When the lanthanum magnesium tantalum nitride LaMg₂TaN₄ (space group Pmn2₁) is calculated with r2SCAN, the hole mass (along a) is 0.76 m_e, the hole mass (along b) is 3.5 m_e and the hole mass (along c) is 13 m_e.